crystal; space group; theory; result
BaCu4S4; I4/m; r2SCAN; "imaginary part of the interband dielectric function at 0.5 eV 36; imaginary part of the interband dielectric function at 0.75 eV 14; imaginary part of the interband dielectric function at 1 eV 7.5; imaginary part of the interband dielectric function at 1.25 eV 9.3; imaginary part of the interband dielectric function at 1.5 eV 4.3; imaginary part of the interband dielectric function at 2 eV 1.1"
TiPdPtZn; I-4m2; r2SCAN; "imaginary part of the interband dielectric function at 3 eV 18; imaginary part of the interband dielectric function at 5 eV 8.8"
LaY2Pt2AgIn3; Amm2; r2SCAN; "imaginary part of the interband dielectric function at 3 eV 13; imaginary part of the interband dielectric function at 5 eV 6.3"
Sr2GaBr; P21/m; r2SCAN+rVV10; "imaginary part of the interband dielectric function at 3 eV 4.7; imaginary part of the interband dielectric function at 5 eV 3.1"